We ran HSE06 on BiCuPtS3 [P212121] and found that its computed Eg (direct) is 1.33 eV. When Bi4GeSe7 [P-3m1] is calculated with HSE06, the computed Eg (direct) is 0.86 eV. When BiO8Se2V [P21/c] (on the r2SCAN structure) is calculated with PBE0, the computed Eg (direct) is 4.43 eV. We ran HSE06 on AuInS2 [R-3m] and found that its computed Eg (direct) is 2.06 eV, its computed band-gap energy (incl. SOC) is 1.81 eV and its computed direct gap Eg,dir with spin-orbit coupling included is 1.95 eV.